Task: estimate the r²SCAN+SOC result for free carriers (electrons) in Bi₂Ca (space group #63) (remark: The undoped crystal's own electrons and holes change the coefficient by 10 μV/K or more up to 10²¹ per cm³ at 300 K, up to 10²¹ at 600 K and up to 10²¹ at 900 K, and the second set's often at heavier doping and lower temperature too. Those values hang on the overlap, and on giving electrons and holes the same relaxation time. r2SCAN can close a real gap).
Answer: maximum S²σ/τ at 300 K 8.8 ×10¹⁰ W/(m K² s), maximum S²σ/τ at 600 K 21 ×10¹⁰ W/(m K² s) and maximum S²σ/τ at 900 K 27 ×10¹⁰ W/(m K² s)

Task: estimate the HSE06+SOC result for holes in SnBS₃ (space group #14).
Answer: maximum S²σ/τ at 300 K 16 ×10¹⁰ W/(m K² s), maximum S²σ/τ at 600 K 23 ×10¹⁰ W/(m K² s) and maximum S²σ/τ at 900 K 28 ×10¹⁰ W/(m K² s)

Task: estimate the r²SCAN+SOC result for electrons in Ca3N2 (space group C2/m).
Answer: maximum PF/τ at 300 K with a Seebeck coefficient of at least 100 μV/K in magnitude 2.3 ×10¹⁰ W/(m K² s)

Q: What does HSE06+SOC give for holes in Ga₄SrBaO₈ (space group #44)?
A: The maximum S²σ/τ at 300 K is 11 ×10¹⁰ W/(m K² s), the maximum S²σ/τ at 600 K is 14 ×10¹⁰ W/(m K² s) and the maximum S²σ/τ at 900 K is 13 ×10¹⁰ W/(m K² s).

Q: What does HSE06+SOC give for holes in C₃H₄LiN₇O (space group #2)?
A: The maximum S²σ/τ at 300 K is 13 ×10¹⁰ W/(m K² s), the maximum S²σ/τ at 600 K is 17 ×10¹⁰ W/(m K² s) and the maximum S²σ/τ at 900 K is 19 ×10¹⁰ W/(m K² s).

Q: What does HSE06+SOC give for free carriers (electrons) in AuCl (space group #141)?
A: The maximum S²σ/τ at 300 K is 1.7 ×10¹⁰ W/(m K² s), the maximum S²σ/τ at 600 K is 5.4 ×10¹⁰ W/(m K² s) and the maximum S²σ/τ at 900 K is 9.7 ×10¹⁰ W/(m K² s).

Task: estimate the r²SCAN+SOC result for free carriers (electrons) in Cu₂O (space group #227) (remark: The undoped crystal's own electrons and holes change the coefficient by 10 μV/K or more up to 10¹⁸ per cm³ at 900 K, and the second set's often at heavier doping and lower temperature too. Those values hang on the gap, and on giving electrons and holes the same relaxation time. r2SCAN usually makes a gap too narrow. HSE06 gives these bands a gap of 2.55 eV).
Answer: maximum S²σ/τ at 300 K 4.3 ×10¹⁰ W/(m K² s), maximum S²σ/τ at 600 K 12 ×10¹⁰ W/(m K² s) and maximum S²σ/τ at 900 K 22 ×10¹⁰ W/(m K² s)

Q: What does HSE06+SOC give for holes in RhLaC₂ (space group #76)?
A: The maximum S²σ/τ at 300 K is 15 ×10¹⁰ W/(m K² s), the maximum S²σ/τ at 600 K is 28 ×10¹⁰ W/(m K² s) and the maximum S²σ/τ at 900 K is 36 ×10¹⁰ W/(m K² s).

Q: What does r²SCAN+SOC give for holes in Ga₂Cu₂TeSe₃ (space group #5) (remark: The undoped crystal's own electrons and holes change the coefficient by 10 μV/K or more up to 10¹⁸ per cm³ at 600 K and up to 10¹⁹ at 900 K, and the second set's often at heavier doping and lower temperature too. Those values, of which some even have their sign reversed, hang on the gap, and on giving electrons and holes the same relaxation time. r2SCAN usually makes a gap too narrow. HSE06 gives these bands a gap of 1.22 eV)?
A: The maximum S²σ/τ at 300 K is 10 ×10¹⁰ W/(m K² s), the maximum S²σ/τ at 600 K is 35 ×10¹⁰ W/(m K² s) and the maximum S²σ/τ at 900 K is 58 ×10¹⁰ W/(m K² s).

Task: estimate the HSE06+SOC result for holes in ordered Ga₀.₅Al₀.₅P (space group #115).
Answer: maximum S²σ/τ at 300 K 18 ×10¹⁰ W/(m K² s), maximum S²σ/τ at 600 K 50 ×10¹⁰ W/(m K² s) and maximum S²σ/τ at 900 K 88 ×10¹⁰ W/(m K² s)

Q: What does HSE06+SOC give for free carriers (electrons) in Li₄GeO₄ (space group #63)?
A: The maximum S²σ/τ at 300 K is 3.1 ×10¹⁰ W/(m K² s), the maximum S²σ/τ at 600 K is 8.7 ×10¹⁰ W/(m K² s) and the maximum S²σ/τ at 900 K is 15 ×10¹⁰ W/(m K² s).

Task: estimate the HSE06+SOC result for holes in PtCa₂O₄ (space group #55).
Answer: maximum S²σ/τ at 300 K 12 ×10¹⁰ W/(m K² s), maximum S²σ/τ at 600 K 26 ×10¹⁰ W/(m K² s) and maximum S²σ/τ at 900 K 30 ×10¹⁰ W/(m K² s)

Q: What does HSE06+SOC give for holes in Ca₃GeN₃ (space group #148)?
A: The maximum S²σ/τ at 300 K is 13 ×10¹⁰ W/(m K² s), the maximum S²σ/τ at 600 K is 27 ×10¹⁰ W/(m K² s) and the maximum S²σ/τ at 900 K is 33 ×10¹⁰ W/(m K² s).

Q: What does r²SCAN+SOC give for holes in marcasite FeS₂ (space group #58) (remark: The undoped crystal's own electrons and holes change the coefficient by 10 μV/K or more up to 10¹⁸ per cm³ at 900 K, and the second set's often at heavier doping and lower temperature too. Those values hang on the gap, and on giving electrons and holes the same relaxation time. r2SCAN usually makes a gap too narrow. HSE06 gives these bands a gap of 2.23 eV)?
A: The maximum S²σ/τ at 300 K is 30 ×10¹⁰ W/(m K² s), the maximum S²σ/τ at 600 K is 66 ×10¹⁰ W/(m K² s) and the maximum S²σ/τ at 900 K is 81 ×10¹⁰ W/(m K² s).

Q: What does HSE06+SOC give for free carriers (electrons) in SnLi₂S₃ (space group #15)?
A: The maximum PF/τ at 300 K with a Seebeck coefficient of at least 100 μV/K in magnitude is 8.2 ×10¹⁰ W/(m K² s).

Q: What does r²SCAN+SOC give for holes in CuAgY₂O₄ (space group #187)?
A: The maximum S²σ/τ at 300 K is 22 ×10¹⁰ W/(m K² s), the maximum S²σ/τ at 600 K is 31 ×10¹⁰ W/(m K² s) and the maximum S²σ/τ at 900 K is 32 ×10¹⁰ W/(m K² s).

Task: estimate the r²SCAN+SOC result for holes in CsAgCl2 (space group P4/nmm).
Answer: maximum S²σ/τ at 300 K 16 ×10¹⁰ W/(m K² s), maximum S²σ/τ at 600 K 30 ×10¹⁰ W/(m K² s) and maximum S²σ/τ at 900 K 40 ×10¹⁰ W/(m K² s)

Task: estimate the r²SCAN+SOC result for holes in Sb₂AsSe₂ (space group #12) (remark: The undoped crystal's own electrons and holes change the coefficient by 10 μV/K or more up to 10¹⁹ per cm³ at 300 K, up to 10¹⁹ at 600 K and up to 10²⁰ at 900 K, and the second set's often at heavier doping and lower temperature too. Those values, of which some even have their sign reversed, hang on the gap, and on giving electrons and holes the same relaxation time. r2SCAN usually makes a gap too narrow. HSE06 gives these bands a gap of 0.29 eV).
Answer: maximum S²σ/τ at 300 K 6.1 ×10¹⁰ W/(m K² s), maximum S²σ/τ at 600 K 17 ×10¹⁰ W/(m K² s) and maximum S²σ/τ at 900 K 30 ×10¹⁰ W/(m K² s)

Task: estimate the r²SCAN+SOC result for free carriers (electrons) in In₂CdSiAs₄ (space group #121) (remark: The undoped crystal's own electrons and holes change the coefficient by 10 μV/K or more up to 10¹⁸ per cm³ at 900 K, and the second set's often at heavier doping and lower temperature too. Those values hang on the gap, and on giving electrons and holes the same relaxation time. r2SCAN usually makes a gap too narrow. HSE06 gives these bands a gap of 0.94 eV).
Answer: maximum PF/τ at 900 K with a Seebeck coefficient of at least 100 μV/K in magnitude 4.3 ×10¹⁰ W/(m K² s)

Task: estimate the r²SCAN+SOC result for holes in BaC₂O₂N₂ (space group #167) (remark: The holes are so heavy that they may hop rather than move in bands, which the calculation assumes).
Answer: maximum S²σ/τ at 300 K 4.2 ×10¹⁰ W/(m K² s)

Task: estimate the HSE06+SOC result for free carriers (electrons) in ordered AlSb₀.₅P₀.₅ (space group #115).
Answer: maximum S²σ/τ at 300 K 4.2 ×10¹⁰ W/(m K² s), maximum S²σ/τ at 600 K 12 ×10¹⁰ W/(m K² s) and maximum S²σ/τ at 900 K 26 ×10¹⁰ W/(m K² s)

Q: What does r²SCAN+SOC give for free carriers (electrons) in Ag₅LaBa₂Se₆ (space group #12)?
A: The maximum S²σ/τ at 300 K is 5.3 ×10¹⁰ W/(m K² s), the maximum S²σ/τ at 600 K is 11 ×10¹⁰ W/(m K² s) and the maximum S²σ/τ at 900 K is 17 ×10¹⁰ W/(m K² s).

Task: estimate the r²SCAN+SOC result for electrons in Sr3SiO (space group Imma) (remark: The undoped crystal's own electrons and holes change the coefficient by 10 μV/K or more up to 10¹⁸ per cm³ at 600 K and up to 10¹⁹ at 900 K, and the second set's often at heavier doping and lower temperature too. Those values hang on the gap, and on giving electrons and holes the same relaxation time. r2SCAN usually makes a gap too narrow. HSE06 gives these bands a gap of 0.58 eV).
Answer: maximum S²σ/τ at 300 K 4.3 ×10¹⁰ W/(m K² s), maximum S²σ/τ at 600 K 12 ×10¹⁰ W/(m K² s) and maximum S²σ/τ at 900 K 21 ×10¹⁰ W/(m K² s)

Task: estimate the HSE06+SOC result for free carriers (electrons) in NbTl₃S₄ (space group #217).
Answer: maximum PF/τ at 300 K with a Seebeck coefficient of at least 100 μV/K in magnitude 3.8 ×10¹⁰ W/(m K² s)

Q: What does r²SCAN+SOC give for free carriers (electrons) in La₂Si₄CN₆ (space group #62)?
A: The maximum S²σ/τ at 300 K is 6.8 ×10¹⁰ W/(m K² s), the maximum S²σ/τ at 600 K is 15 ×10¹⁰ W/(m K² s) and the maximum S²σ/τ at 900 K is 20 ×10¹⁰ W/(m K² s).

Task: estimate the HSE06+SOC result for free carriers (electrons) in HfSrGeO₅ (space group #15).
Answer: maximum S²σ/τ at 300 K 2.7 ×10¹⁰ W/(m K² s), maximum S²σ/τ at 600 K 7.5 ×10¹⁰ W/(m K² s) and maximum S²σ/τ at 900 K 13 ×10¹⁰ W/(m K² s)

Q: What does HSE06+SOC give for holes in Cd₂CaSb₂ (space group #164)?
A: The maximum PF/τ at 300 K with a Seebeck coefficient of at least 100 μV/K in magnitude is 5.0 ×10¹⁰ W/(m K² s).

Q: What does HSE06+SOC give for free carriers (electrons) in trigonal Se?
A: The maximum PF/τ at 300 K with a Seebeck coefficient of at least 100 μV/K in magnitude is 4.2 ×10¹⁰ W/(m K² s) and the maximum PF/τ at 600 K with a Seebeck coefficient of at least 100 μV/K in magnitude is 24 ×10¹⁰ W/(m K² s).

Q: What does HSE06+SOC give for free carriers (electrons) in KNaTeO₃·3H₂O (space group #159)?
A: The maximum S²σ/τ at 300 K is 12 ×10¹⁰ W/(m K² s), the maximum S²σ/τ at 600 K is 19 ×10¹⁰ W/(m K² s) and the maximum S²σ/τ at 900 K is 21 ×10¹⁰ W/(m K² s).

Q: What does HSE06+SOC give for holes in Ga₂Mg₃Se₆ (space group #146)?
A: The maximum S²σ/τ at 300 K is 10 ×10¹⁰ W/(m K² s), the maximum S²σ/τ at 600 K is 19 ×10¹⁰ W/(m K² s) and the maximum S²σ/τ at 900 K is 23 ×10¹⁰ W/(m K² s).

Task: estimate the HSE06+SOC result for free carriers (electrons) in MoRh₂O₆ (space group #136).
Answer: maximum S²σ/τ at 300 K 5.2 ×10¹⁰ W/(m K² s), maximum S²σ/τ at 600 K 22 ×10¹⁰ W/(m K² s) and maximum S²σ/τ at 900 K 41 ×10¹⁰ W/(m K² s)

Task: estimate the HSE06+SOC result for holes in tetragonal WO₃ (space group #130).
Answer: maximum S²σ/τ at 300 K 46 ×10¹⁰ W/(m K² s), maximum S²σ/τ at 600 K 77 ×10¹⁰ W/(m K² s) and maximum S²σ/τ at 900 K 93 ×10¹⁰ W/(m K² s)